Computed values

amorphous Y41Si22Lu21Hf16 oxide by r2SCAN+rVV10 (remark: a learned potential made the glass) -> k$_{min}$(300 K) in the Cahill-Pohl model 0.89 W/(m K), high-temperature k$_{min}$ from the Cahill model 0.99 W/(m K), longitudinal wave velocity 4.93 km s⁻¹, shear sound velocity 2.60 km s⁻¹
Pt$_{6}$PdTi (P4/mmm, tetragonal) by r²SCAN -> unsigned quadrupole coupling constant (QCC) of Pd 47.4 MHz, max. NQR freq. (Pd) 14.2 MHz
TlLuS$_{2}$ (R$\bar{3}$m, rhombohedral) by PBEsol -> shear modulus (VRH average) 31.38 GPa, Young's modulus E in the Hill approximation 78.76 GPa, second-order elastic constant C$_{11}$ 96.46 GPa, second-order elastic constant C$_{12}$ 25.97 GPa, second-order elastic constant C$_{13}$ 34.51 GPa
PtPd$_{2}$HgO$_{6}$ (Cmmm, orthorhombic) by HSE06 -> theoretical smallest direct gap 0.32 eV, theoretical electronic band gap E$_{g}$ with SOC included 0.15 eV, theoretical min. direct gap (incl. SOC) 0.15 eV
PdNiSe$_{2}$ (Pnnm, orthorhombic) by MACE-MPA-0 (machine-learned potential) -> average volume per atom 17.5 Å^3/atom
CuAlTe2 (I-42d), Te vacancy by HSE06 (remark: further charges may be stable) -> transition level (2+/0) above E$_{v}$ 0.12 eV, transition level (2+/0) below E$_{c}$ 2.14 eV, transition level (0/2-) above E$_{v}$ 1.30 eV, transition level (0/2-) below E$_{c}$ 0.96 eV
TcFeRuSi (F-43m) by r²SCAN -> formation energy -0.38 eV/atom
CdSbAt (P21/m) by r2SCAN+rVV10 -> modulus of elasticity in shear 9.5 GPa, Young modulus 23.3 GPa, Poisson ratio 0.23, crystallographic density D$_{x}$ 6.30 g cm⁻³, bulk modulus (K) 12.2 GPa, A^U 2.1
SiC, Hf hopping between interstitial positions, 4H, q = +4 by r²SCAN (remark: this method missed its lab check) -> energy barrier for diffusion within the (0 0 1) plane 2.25 eV
C$_{3}$H$_{4}$N$_{4}$O$_{2}$ (P2$_{1}$/c, monoclinic) by r2SCAN+rVV10 -> H–O nearest-neighbor distance 1.01 angstrom, H–N nearest-neighbor distance 1.04 angstrom, C–H nearest-neighbor distance 1.09 angstrom, C–O nearest-neighbor distance 1.21 angstrom, N–N nearest-neighbor distance 1.29 angstrom, C–N nearest-neighbor distance 1.33 angstrom
scheelite-type MoSrO$_{4}$, Nb at the Mo position by r2SCAN with HSE06 band edges (remark: further charges may be stable) -> emission linewidth at 300 K for electron capture by the 0 charge state 0.65 eV
La3CuGeS7 (P63), La on Ge's site by r2SCAN with HSE06 band edges -> transition level (+/-) above E$_{v}$ 0.58 eV, transition level (+/-) below E$_{c}$ 2.13 eV